DFT results

According to DD-r2SCANH, Li₄Sr₄Bi₃Sb (I4mm, tetragonal) (uniaxial strain ∥ [100]: +1.5%) has a computed lowest direct bandgap of 1.468 eV.